Computed values

* L10 NiPt (P4/mmm): DFT (r2SCAN) distance to the convex hull 0.0 meV per atom, cohesive energy per atom 5.30 eV atom⁻¹, density of states at the Fermi level 1.01 per eV per atom, bare linear specific-heat coefficient γ_b 4.74 mJ/(mol K²), density 16.06 g/cc, spin-orbit-corrected formation energy per atom -0.124 eV atom⁻¹ [observed: Pt0.5Ni0.5 (alloy, Fm-3m): formation enthalpy = -9.264 kJ/mol (298 K, solid solution, from solid Pt and Ni); Pt0.5Ni0.5 (alloy, disordered fcc, Fm-3m): Sommerfeld coefficient = 12.81 mJ/(mol K²) (polycrystal, disordered, low-temperature specific heat)]
* BiNi2Te2 (R-3m): r2SCAN+rVV10 distance to the convex hull 117 meV per atom, cohesive energy per atom 3.55 eV atom⁻¹, density of states at the Fermi level 0.70 per eV per atom, bare linear specific-heat coefficient γ_b 8.20 mJ/(mol K²), density 8.82 g/cc, spin-orbit-corrected formation energy per atom -0.050 eV atom⁻¹
* Pd2Ag3Au4 (No. 12): DFT (r2SCAN) distance to the convex hull 10 meV per atom, cohesive energy per atom 3.50 eV atom⁻¹, density of states at the Fermi level 0.26 per eV per atom, bare linear specific-heat coefficient γ_b 5.49 mJ/(mol K²), density 14.54 g/cc, spin-orbit-corrected formation energy per atom -0.107 eV atom⁻¹
* NaCeAuSe3 (No. 11): r2SCAN+rVV10 distance to the convex hull 69 meV per atom, cohesive energy per atom 4.16 eV atom⁻¹, density of states at the Fermi level 0.48 per eV per atom, bare linear specific-heat coefficient γ_b 6.78 mJ/(mol K²), density 6.47 g/cc, spin-orbit-corrected formation energy per atom -1.261 eV atom⁻¹
* Rb3Cu2ZnF9 (No. 164): DFT (r2SCAN) distance to the convex hull 32 meV per atom, cohesive energy per atom 3.79 eV atom⁻¹, density of states at the Fermi level 0.10 per eV per atom, bare linear specific-heat coefficient γ_b 3.6 mJ/(mol K²), density 5.03 g/cc
* Ca3Rh2Sn7 (Cmmm): DFT (r2SCAN) distance to the convex hull 64 meV per atom, cohesive energy per atom 3.87 eV atom⁻¹, density of states at the Fermi level 0.47 per eV per atom, bare linear specific-heat coefficient γ_b 13.4 mJ/(mol K²), density 6.37 g/cc, spin-orbit-corrected formation energy per atom -0.544 eV atom⁻¹
* ScMgRh5P2 (P4/mmm): DFT (r2SCAN) distance to the convex hull 79 meV per atom, cohesive energy per atom 5.24 eV atom⁻¹, density of states at the Fermi level 0.67 per eV per atom, bare linear specific-heat coefficient γ_b 14.22 mJ/(mol K²), density 8.14 g/cc
* Cr3Rh7 (C2/m): DFT (r2SCAN) distance to the convex hull 11 meV per atom, cohesive energy per atom 5.00 eV atom⁻¹, density of states at the Fermi level 0.90 per eV per atom, bare linear specific-heat coefficient γ_b 21.1 mJ/(mol K²), density 10.72 g/cc
* LaYAl6 (No. 187): DFT (r2SCAN) distance to the convex hull 15 meV per atom, cohesive energy per atom 4.16 eV atom⁻¹, density of states at the Fermi level 0.33 per eV per atom, bare linear specific-heat coefficient γ_b 6.16 mJ/(mol K²), density 3.85 g/cc
* CaRhSb (No. 62): DFT (r2SCAN) distance to the convex hull 14 meV per atom, cohesive energy per atom 4.25 eV atom⁻¹, density of states at the Fermi level 0.57 per eV per atom, bare linear specific-heat coefficient γ_b 4.02 mJ/(mol K²), density 6.75 g/cc, spin-orbit-corrected formation energy per atom -0.894 eV atom⁻¹
* Ce2GdRu2 (No. 15): DFT (r2SCAN) distance to the convex hull 19 meV per atom, cohesive energy per atom 5.32 eV atom⁻¹, density of states at the Fermi level 0.74 per eV per atom, bare linear specific-heat coefficient γ_b 8.80 mJ/(mol K²), density 9.21 g/cc
* SrLaAg3 (No. 63): DFT (r2SCAN) distance to the convex hull 35 meV per atom, cohesive energy per atom 3.13 eV atom⁻¹, density of states at the Fermi level 0.55 per eV per atom, bare linear specific-heat coefficient γ_b 6.50 mJ/(mol K²), density 6.60 g/cc